Simulation summary

monoclinic Hf1 I2 P2 Sn1 (Pm) / PBE+D3(BJ) / unit cell volume (6 atoms) 165.7 Å³